Compound & Symmetry & Theory & Result \\
\hline
CsAgTeF6 & P1, triclinic & DFT-r2SCAN & electrons per atom (filled shells, Te 5p) 1.5; band centre from the valence band top (filled shells, Te 5p) -5.72 eV; electrons per atom (filled shells, F 2p) 5.6; band centre from the valence band top (filled shells, F 2p) -3.87 eV \\
Cu2Au6Al & Fmmm & DFT-r2SCAN & shear modulus 24.6 GPa; Young's modulus 69.8 GPa; Poisson ratio 0.42; density 15.6 g/cm³; hydrostatic bulk modulus 148 GPa; universal anisotropy index 1.8 \\